We ran PBEsol on Ge₅SiSn₂ (Cm) (+1% isotropic strain within the (001) plane) (remark: without LO-TO splitting) and found that its highest-frequency Γ mode without LO–TO splitting is 362 cm^-1.

When podlesnoite (BaC₂Ca₂F₂O₆) is calculated with r²SCAN, the rms vibrational amplitude of F in the a direction at 298 K is 0.093 Å, the root-mean-square displacement of fluorine atoms along b at 298 K is 0.105 Å and the rms thermal displacement of F atoms parallel to c at 298 K is 0.130 Å.

When Li6Mn5SbO12 (C2) is calculated with r2SCAN+U, the mean Bader effective charge QB of Li is 0.90 e, the mean Bader effective charge QB of Mn is 1.66 e, the mean Bader effective charge QB of Sb is 3.02 e and the mean Bader effective charge QB of O is -1.39 e.

We ran SevenNet-l3i5 (machine-learned potential) on Hf2ZrTiC2Si2 (Pm) (1 + 1 superlattice) and found that its Voigt–Reuss–Hill shear modulus is 90.85 GPa, its isotropic Young's modulus in the Voigt–Reuss–Hill (VRH) scheme is 229.2 GPa, its largest normal-mode wavenumber at the simulation cell's Brillouin-zone center is 583.0 cm^-1, its ν_VRH is 0.261, its longitudinal acoustic velocity (polycrystalline average) is 5.853 km s⁻¹ and its shear sound speed (polycrystalline) is 3.328 km s⁻¹.

We ran revTPSS on Si₄W₃ (I4/mmm) and found that its E_form is -0.4 eV atom⁻¹.

We ran PET-OMat-S (machine-learned potential) on anhydrite (CaO₄S) (Cmcm) (+1.6% axial strain in the [100] direction) and found that its energy relative to the unstrained structure is 0.975 meV per atom and its uniaxial stress (tension positive) is 1.446 GPa.

We ran r²SCAN on BaCa₂Rh (Cmcm) (remark: metallic, and in good metals electrons carry most of the heat) and found that its ratio of bulk modulus to shear modulus is 1.76, its compressional wave velocity is 3.11 km s⁻¹, its S-wave velocity VS is 1.77 km s⁻¹, its average sound speed v_avg is 1.97 km s⁻¹, its characteristic Debye temperature Θ is 180 K and its glass limit of κ_lat is 0.35 W m⁻¹ K⁻¹.

When Al₅Sr₂Zn₃ (Ibam) is calculated with r²SCAN, the B0 is 61 GPa.

We ran PBEsol on Pd3In (Pm-3m) (+1.6% uniaxial strain along [111]) and found that its average DOS within approximately ±0.2 eV of the Fermi level is 0.827 states/eV per atom, its mean magnitude of the group velocity on the Fermi surface is 3.516 10⁵ m/s, its energy relative to the unstrained structure is 2.249 meV per atom and its uniaxial stress (tension positive) is 3.045 GPa.

We ran r²SCAN on MnNbNiPt (Pmmm) and found that its interband ε2 at 3 eV is 26 and its interband ε2 at 5 eV is 8.2.

When In4GeS4 (Pa-3) is calculated with HSE06, the calculated direct band gap is 2.02 eV and the calculated band gap in the presence of spin-orbit coupling is 1.97 eV.

We ran r²SCAN on the Nb₅Si₃ (001) surface (I4/mcm) (Si termination above 2 Nb and, on the other side, 2 Nb termination above NbSi₂) and found that its mean specific surface energy is 2.76 J/m^2 and its mean direction-averaged surface stress (tensile positive) is 0.8 N/m.

We ran r2SCAN+rVV10 on Br₆Ga₂Pa (R3̄) and found that its μ_0M_s is 0.038 T.

We ran r²SCAN on Ir₄Mo₅Rh (P4/mmm) and found that its density of states at the Fermi level with spin-orbit coupling is 0.47 per eV per atom.

When RbAg2PO4 (I-42m) is calculated with r2SCAN shifted to the HSE06 gap, the photon energy hν at the 1 per micron onset of direct absorption is 4.02 eV, the calculated excess of the optical onset over the energy gap is 1.37 eV, the photon energy hν at the 10 per micron onset of direct absorption is 5.73 eV, the direct contribution to the absorption coefficient at 589 nm is 0.00 per μm and the photovoltaic efficiency limit of a 0.5 μm film from direct optical transitions is 0.2 %.

We ran r2SCAN with HSE06 band edges on Si on Al's site in CuZn2AlSe4 (I-42m) (in the growth that favours it most) (remark: further charges may be stable) and found that its defect formation energy with EF halfway between the VBM and CBM is 0.68 eV.

When Au₄Bi₄SiSn (Pm) (+1.5% biaxial strain parallel to (001), zero out-of-plane strain) is calculated with PBEsol, the lowest optical-branch frequency at the BZ center (negative for an imaginary mode) is 12.44 cm^-1.

We ran r2SCAN and HSE06 on GdO₁₉Ta₇ (P6̄c2) and found that its maximum longitudinal piezoelectric stress coefficient is 0.06 C/m2, its maximum longitudinal piezoelectric strain coefficient is 1.6 pC/N, its largest shear piezoelectric strain coefficient is 3.2 pC/N, its magnitude of the hydrostatic piezoelectric coefficient dh is 0.0 pC/N, its highest longitudinal piezoelectric coefficient g is 5.8 mV m/N and its maximum piezoelectric coupling k² for the thickness mode is 0.0 %.

When Cu₄La₅Mg (P4/mmm) is calculated with r²SCAN, the B0 is 49 GPa.

We ran r2SCAN and r2SCAN+rVV10 on Sn3GeSe4 (Pm) and found that its refractive index n for polarisation along θ = 65° from z, φ = 180° from x is 3.707, its refractive index n for polarisation along θ = 25° from z, φ = 0° from x is 3.817 and its index of refraction for b-polarized light is 3.975.

We ran r²SCAN on NW₂ (P6₃/mmc) and found that its mean linear expansion coefficient α at 100 K is 2.4 10⁻⁶/K, its mean linear expansion coefficient α at 200 K is 4.0 10⁻⁶/K, its mean linear expansion coefficient α at room temperature is 4.7 10⁻⁶/K, its mean linear expansion coefficient α at 400 K is 5.1 10⁻⁶/K, its mean linear expansion coefficient α at 500 K is 5.3 10⁻⁶/K and its mean linear expansion coefficient α at 700 K is 5.5 10⁻⁶/K.

We ran r2SCAN+rVV10 on orthorhombic SrHfO₃(010) on a hexagonal InGaO₃(112̄0) substrate and found that its work of separation is 2.21 J/m^2, its shortest interfacial contact distance is 1.99 Å and its interface dipole is -2.68 eV.

When the SnSe(100) (Pnma)/tetragonal AlInP₂(100) [zincblende (110)] interface is calculated with r2SCAN+rVV10 with HSE06 band edges, the valence band offset ΔEv (positive if lower in AlInP₂) is 0.549 eV and the conduction band offset ΔEc (positive if lower in AlInP₂) is -0.655 eV.

When SbSeU (P4/nmm) is calculated with r2SCAN+rVV10, the density is 9.37 g cm⁻³.